We ran DFT (LDA) on orthorhombic HfTaAl in Ima2, #46 and found that its N(E) within ~0.2 eV of E$_{F}$ is 0.508 states/eV per atom.
When hexagonal Ti$_{6}$InSn in P-6m2, #187 (lattice parameters set to Ti$_{6}$InGe values) is calculated with DFT-PBEsol, the phonon-limited basal-plane resistivity at 300 K is 126.2 μΩ·cm, the phonon-limited resistivity along the c axis at 300 K is 42.25 μΩ·cm, the electron-phonon coupling strength λ is 0.382 and the mean free path l$_{e}$ of conduction electrons at 300 K is 3.086 nm.
When manganese on the zinc site in monoclinic Ba$_{2}$ZnSi$_{2}$O$_{7}$ in C2/c, #15 is calculated with r2SCAN with HSE06 band edges (remark: further charges may be stable), the no. of unpaired e⁻ (charge +2) is 3, the no. of unpaired e⁻ (charge +1) is 4 and the no. of unpaired e⁻ (charge 0) is 5.
We ran CHGNet 0.3.0 (machine-learned potential) on Ba2RuZnO6 in Fm-3m (+1% uniaxial strain along [111]) (remark: not the ground state) and found that its minimum optical phonon frequency ω$_{min}$ at the Γ point (imaginary modes negative) is -49.59 cm-1.
When triclinic Gd$_{4}$Hf$_{3}$O$_{12}$ in P-1, #2 is calculated with DFT-r2SCAN (remark: without LO-TO splitting), the maximum zone-center phonon frequency (no LO-TO splitting) is 720 cm-1.
When monoclinic YClBr$_{2}$ in C2/m, #12 (+2.25% (001) biaxial strain) is calculated with HSE06+BSE, the E$_{b}$^exc of the direct-exciton ground state is 1.315 eV, the lowest optically allowed excitonic transition energy is 4.172 eV and the n at 589 nm including e–h interaction is 1.943.
We ran DFT-r2SCAN on Cu5Ge in Cmmm and found that its mean vibrational wavenumber of the Cu sublattice is 155 cm-1 and its mean vibrational wavenumber of the Ge sublattice is 152 cm-1.
When orthorhombic ZnNiF$_{4}$ in Cmmm, #65 is calculated with r2SCAN+U and HSE06, the frequency of the strongest IR mode is 335 cm-1, the band strength A of the most intense IR absorption is 407 km/mol, the infrared intensity sum is 1309 km/mol and the largest ω$_{LO}$ among the polar modes is 535 cm-1.
We ran DFT-r2SCAN on orthorhombic SrLaCuSi$_{3}$ in Fmmm, #69 (remark: metallic, and in good metals electrons carry most of the heat) and found that its B/G is 1.34, its longitudinal wave speed c$_{L}$ is 5.78 km s⁻¹, its transverse elastic wave velocity v$_{t}$ is 3.54 km s⁻¹, its average sound velocity is 3.90 km s⁻¹, its Debye temperature (Θ$_{D}$) is 416 K and its κ$_{min}$ is 0.91 W/m·K.
We ran DFT-r2SCAN on YNi2Cu3 in P6/mmm and found that its energy below which phonons contribute half of the electrical resistivity at 77 K is 15 meV.
We ran DFT-r2SCAN on orthorhombic TaNbW in Fmm2, #42 and found that its elastic modulus c$_{44}$ is 77.2 GPa, its elastic modulus c$_{55}$ is 59.1 GPa and its elastic modulus c$_{66}$ is 37.1 GPa.
When a film of orthorhombic SiS$_{2}$ (010) on tetragonal ZnSiAs$_{2}$ (100) is calculated with r2SCAN+rVV10, the W$_{sep}$ is 0.21 J m-2, the closest atomic contact across the interface is 3.28 Å and the interface dipole is -0.06 eV.